Calculated properties

With r2SCAN+U, we obtain for W₂O₁₃P₃ (space group P1̄) a conventional cell volume (36 atoms) of 518.8 Å³.

With r²SCAN, we obtain for the potassium barium sulfide K₂BaS₂ (space group P3̄m1) a cell volume V (5 atoms) of 163.9 Å³ and a volume per atom of 32.79 Å³.

With HSE06, we obtain for hcp elemental thallium a unit cell volume of 60.40 Å³, a number of atoms in the cell of 2 and a volume per atom of 30.20 Å³.

With r2SCAN+rVV10, we obtain for Sr2Mg2CrH8 (space group R-3m) a volume of the conventional unit cell (hexagonal axes, 39 atoms) of 494.1 Å³ and a volume per atom of 12.67 Å³.

With MACE-MPA-0 (machine-learned potential), we obtain for MgCN₂ (magnesium carbodiimide) (space group P6₃/mmc) a cell volume V (Z = 2) of 91.94 Å³ and a volume per atom of 11.49 Å³.

With MS2, we obtain for the tantalum tungsten molybdenum nitride TaW₂MoN₄ (space group Amm2) a cell volume of 163.6 Å³ and a number of atoms in the cell of 16.

Calculations on the thallium copper telluride TlCuTe₂ (space group I4̄2d) with HSE06 yield a cell volume V of 503.0 Å³ and a number of formula units Z of 4.

With PBEsol, we obtain for TaIrSn intermetallic (space group F4̄3m) a cell volume of 234.4 Å³, a number of atoms in the cell of 12 and a volume per atom of 19.53 Å³.